Al₂S₃ (space group C2/m) was studied in HSE06 hybrid DFT, where its calculated band gap equals 2.65 eV. When Al2S3 (P61) is measured, the band gap is 4.1 eV.